GaP, interstitial Au (Au_{i}) diffusion, q = +1
functional: RPA+ on HSE06's orbitals
remark: In earlier runs, with structures that HSE06 relaxed itself, its barrier was 0.37 eV, so r2SCAN's may not suit this or the later methods
E_mig for diffusion in three dimensions: 0.46 eV